phonons at Γ and the response to a field (r²SCAN+rVV10) predicts that Al4GeSb2Te (space group I-42m) has a static permittivity entered in the AMSET transport calculation of 11.9 and an effective polar phonon energy of 37 meV.